Task: estimate the r²SCAN+rVV10 result for Ca$_{2}$CeN$_{2}$ (R$\bar{3}$m, no. 166).
Answer: interband imaginary permittivity ε″ at 3 eV 5.4 and interband imaginary permittivity ε″ at 5 eV 3.9

Task: estimate the r²SCAN+rVV10 result for beta-KBiP2Se6 (at 300 K).
Answer: median mean free path of heat-carrying phonons 19 nm, median v$_{g}$ of heat-carrying phonons 1.4 km s⁻¹ and median relaxation time τ of the heat carriers 10 ps

Task: estimate the r²SCAN with HSE06 band edges result for the Al$_{\mathrm{Zr}}$ defect in cubic ZrOS (remark: further charges may be stable).
Answer: emission FWHM at 300 K for electron capture in charge state 0 0.51 eV

Q: What does DFT-r2SCAN give for Zr$_{3}$TaAl$_{2}$C$_{2}$ (P3m1, no. 156)?
A: The shortest Ta–C bond length is 2.20 Å, the shortest Zr–C bond length is 2.27 Å, the shortest Ta–Al bond length is 2.89 Å and the shortest Zr–Al bond length is 3.02 Å.

Task: estimate the r²SCAN+rVV10 result for a film of hexagonal Mo$_{2}$GaC(0001) on monoclinic Bi$_{2}$In$_{4}$S$_{9}$(001) (remark: this method failed a lab check: work of separation).
Answer: work of separation 3.01 J m-2

Q: What does DFT-PBEsol give for Nb2Mo3 (P4/mmm)?
A: The bulk modulus B$_{0}$ is 242 GPa.

Q: What does DFT-r2SCAN give for TiNi$_{9}$Sn$_{2}$ (P4/mmm, no. 123)?
A: The Ti 3d projected DOS at the Fermi level (states/eV per Ti atom) is 0.10, the Ni 3d projected DOS at the Fermi level (states/eV per Ni atom) is 0.45, the Sn 5s projected DOS at the Fermi level (states/eV per Sn atom) is 0.022 and the Sn 5p projected DOS at the Fermi level (states/eV per Sn atom) is 0.14.

Task: estimate the DFT-r2SCAN result for Nb$_{4}$Zn$_{5}$ (I4/mmm, no. 139).
Answer: elastic stiffness constant C$_{11}$ 155 GPa, elastic stiffness constant C$_{12}$ 111 GPa, elastic stiffness constant C$_{13}$ 123 GPa, elastic stiffness constant C$_{33}$ 208 GPa, elastic stiffness constant C$_{44}$ 66.8 GPa and elastic stiffness constant C$_{66}$ 5.0 GPa

Task: estimate the r²SCAN+rVV10 result for Fm-3m HfN(100) on Fm-3m CoSi2(111).
Answer: work of separation 2.71 J m-2, minimum atom–atom distance between film and substrate 2.11 Å and work function of HfN minus that of CoSi$_{2}$ -3.03 eV

Task: estimate the DFT-r2SCAN result for MgAu5 (C2/m).
Answer: mean atoms-in-molecules (AIM) charge on Mg 1.65 e and mean atoms-in-molecules (AIM) charge on Au -0.33 e

Task: estimate the r²SCAN+rVV10 with HSE06 band edges result for P-4m2 AlInAs2(112) [zincblende (110)] on I4mm BaSrTi2O6(100) [perovskite (110)].
Answer: valence-band edge of AlInAs$_{2}$ above that of BaSrTi$_{2}$O$_{6}$ 3.11 eV and conduction-band edge of AlInAs$_{2}$ above that of BaSrTi$_{2}$O$_{6}$ 1.20 eV

Q: What does DFT-r2SCAN give for SrMg$_{9}$Ga$_{3}$ (C2/m, no. 12)?
A: The interband imaginary permittivity ε″ at 0.5 eV is 123, the interband imaginary permittivity ε″ at 0.75 eV is 89, the interband imaginary permittivity ε″ at 1 eV is 58, the interband imaginary permittivity ε″ at 1.25 eV is 45, the interband imaginary permittivity ε″ at 1.5 eV is 34 and the interband imaginary permittivity ε″ at 2 eV is 19.